DFT results

| compound | space group | system | method | remark | result |
|---|---|---|---|---|---|
| Ru2Ni3CuAl6 | P4mm | neutral point defect Cu_Ru (site 2 of 2), simulation box of 48 atoms | r2SCAN+rVV10 | - | D(E) averaged from about 0.4 eV below to about 0.4 eV above EF 0.347 states/eV per atom |
| L12-ordered Fe3Pt | - | +1.2% biaxial strain parallel to (110) | PBEsol+DMFT | - | computed band gap 0.00 eV |
| Cu5Sc5O13 | P1 | (211)-oriented surface, outermost layer O, subsurface O and 3 O, from the bulk band edges | HSE06 | - | surface EA 4.91 eV |
| CsBaB3O6 | P321 | O vacancy, site 6g at 0.09 0.5 0.7 | HSE06 | further charges may be stable | transition level ε(2+/0) measured from the VBM 2.87 eV; transition level ε(2+/0) measured down from the CBM 2.79 eV |
| YMg2Al9 | R-3m | - | r2SCAN | - | DOS at EF 0.44 per eV per atom |
| ZnInGaTe2Se2 | P1 | - | r2SCAN+rVV10 and r2SCAN | - | strongest IR peak position 195 cm-1; integrated intensity of the strongest infrared absorption band 250 km/mol; total IR intensity 1201 km/mol; max. polar LO freq. 248 cm-1 |
| Ta2Cr2C3 | R-3m | (10-17)-oriented surface, slab: large | the study of adsorption in BEEF-vdW (on RPBE's structures) | - | Bayesian error estimate σ for the adsorption energy of hydrogen (BEEF-vdW) 0.16 eV |
| BaSrMgP2 | Cmc21 | - | r2SCAN+rVV10 | - | lattice thermal conductivity along the most conductive direction at 300 K (BTE, r2SCAN) 3.92 W m⁻¹ K⁻¹ |
| La13.5Ti11.7Zr10.3O64.4 glass | - | - | r2SCAN+rVV10 | a learned potential made the glass; this method failed its lab check; its conductivities tend to be low | thermal conductivity at 600 K from Allen-Feldman theory 0.979 W m⁻¹ K⁻¹ |
| Fe3Se8 | R-3 | - | r2SCAN | - | EFG tensor eigenvalue Vzz for Fe 12.2 ×10²¹ V/m²; EFG asymmetry (Fe) 0.24 |
| zinc hexafluorosilicate | R-3 | at 600 kelvin | r2SCAN | - | cubic-to-harmonic force ratio in percent at classical thermal displacements 20; percentage contribution of four-phonon processes to the scattering of heat-carrying phonons 21; 100 × κC/(κP + κC) 18 |
| Sr2AlTaO6 | P4/mmm | - | r2SCAN | - | modulus of rigidity (G) 124 GPa; Young's modulus (Y) 304 GPa; Poisson's ratio ν 0.23; theoretical density 6.61 g/cm3; K 185 GPa; A^U 0.06 |
| Sn3SeS2 | Immm | - | r2SCAN+rVV10 | - | absorption cross section per unit volume of a small sphere in water from 400 to 700 nm 8.2 μm²/μm³; absorption cross section per unit volume of a small sphere in water from 700 to 1350 nm 2.4 μm²/μm³ |
| Ca2RhCuGa | Imm2 | - | r2SCAN | - | width of the energy range where the principal components of Re ε differ in sign 0.00 eV; average imaginary part of the interband relative permittivity (800–2500 nm) 29 |
| potassium heptafluoroprotactinate(V) | C2/c | - | r2SCAN | - | compression modulus 39 GPa |
| AlInAs2(001) [zincblende (100)]/MgGeAs2(001) | - | - | r2SCAN+rVV10 with dielectric-dependent hybrid r2SCAN band edges | not checked against measurements | barrier height for holes going from AlInAs2 to MgGeAs2 -0.03 eV; barrier height for electrons going from MgGeAs2 to AlInAs2 -0.12 eV |
| rutile-type ZrO2 | P42/mnm | - | derived from HSE06, and from the study of self-trapping (r2SCAN, with the carrier's self-interaction removed), with any spin-orbit correction | - | computed Eg (incl. any SOC shift) − STH level depth 3.69 eV |
| tetragonal terbium phosphate | - | - | HSE06 | - | effective isotropic shear modulus μ 63.5 GPa; orientation-averaged Young's modulus 166 GPa; Poisson coefficient ν in the isotropic approximation 0.311; c11 268 GPa; c12 28.7 GPa; c13 98.4 GPa |
| Sc2FeCuC | P4/mmm | - | r2SCAN | - | dip position in the reflection spectrum 410 nm; reflectance at the dip minimum 39 % |
| ordered NaLiMg0.5Zn0.5Te2 | Cm | uniaxial [010] strain of +3.6% | PBEsol | - | computed band gap 0.98 eV |
| Pt4Cu3Si | I4/mmm | - | r2SCAN | - | number of electrons in occupied 5d states per Pt atom 9.1; occupied Pt 5d band center relative to the Fermi level -3.65 eV; number of electrons in occupied 3d states per Cu atom 9.7; occupied Cu 3d band center relative to the Fermi level -2.51 eV; number of electrons in occupied 3p states per Si atom 2.8; occupied Si 3p band center relative to the Fermi level -5.68 eV |
| Sr2MgPd3Zn4 | P-4m2 | - | r2SCAN | - | E_f -0.48 eV/atom |
| MnPd14Cu | P4/mmm | - | r2SCAN + SOC | - | magnetocrystalline anisotropy constant -0.29 MJ/m³; magnetic anisotropy energy (MAE) -0.43 meV per magnetic atom; spin-only magnetisation 0.42 T |
| neodymium oxychloride | P4/nmm | point defect Nd_i | HSE06 | 4f levels left out | transition level ε(0/1−) measured from the VBM 5.10 eV; transition level ε(0/1−) measured down from the CBM 0.96 eV; transition level ε(1−/2−) measured from the VBM 5.72 eV; transition level ε(1−/2−) measured down from the CBM 0.35 eV |